PET-OMAD, harmonic (on a structure that the potential relaxed and DFT didn't) gives CsInGeTe4 (space group C2) (element: In) a minimum optical mode frequency at Γ from a machine-learning force field (MLFF, imaginary modes negative) of -12 cm^-1, a MLIP highest zone-center phonon frequency without the non-analytical correction of 226 cm^-1, a lowest vibrational wavenumber among modes that double the unit cell (machine-learned force field, negative when imaginary) of -18 cm^-1, a largest imaginary phonon frequency from a machine-learning potential (given as negative, 0 if none) of -18 cm^-1 and a MLIP maximum phonon frequency of 230 cm^-1.
a learned potential, harmonic, on a structure that the potential relaxed and DFT didn't gives Rb2LiGaF6 (space group Fm-3m) a minimum optical mode frequency at Γ from a machine-learning force field (MLFF, imaginary modes negative) of 115 cm^-1, a MLIP highest zone-center phonon frequency without the non-analytical correction of 530 cm^-1, a lowest vibrational wavenumber among modes that double the unit cell (machine-learned force field, negative when imaginary) of 58 cm^-1, a largest imaginary phonon frequency from a machine-learning potential (given as negative, 0 if none) of 0 cm^-1, a MLIP maximum phonon frequency of 530 cm^-1 and a mean phonon frequency ⟨ω⟩ (MLIP) of 242 cm^-1.
a learned potential, harmonic, on a structure that the potential relaxed and DFT didn't gives InCaCsSe₃ (space group Cmcm) (element: Cs) a minimum optical mode frequency at Γ from a machine-learning force field (MLFF, imaginary modes negative) of 26 cm^-1, a MLIP highest zone-center phonon frequency without the non-analytical correction of 257 cm^-1, a lowest vibrational wavenumber among modes that double the unit cell (machine-learned force field, negative when imaginary) of 1 cm^-1, a largest imaginary phonon frequency from a machine-learning potential (given as negative, 0 if none) of 0 cm^-1, a MLIP maximum phonon frequency of 265 cm^-1 and a mean phonon frequency ⟨ω⟩ (MLIP) of 125 cm^-1.
PET-OMAD, harmonic (on a structure that the potential relaxed and DFT didn't) gives CuAgS (space group Cmcm) (element: Cu) a minimum optical mode frequency at Γ from a machine-learning force field (MLFF, imaginary modes negative) of 41 cm^-1, a MLIP highest zone-center phonon frequency without the non-analytical correction of 316 cm^-1, a largest imaginary phonon frequency from a machine-learning potential (given as negative, 0 if none) of 0 cm^-1, a MLIP maximum phonon frequency of 377 cm^-1 and a mean phonon frequency ⟨ω⟩ (MLIP) of 163 cm^-1.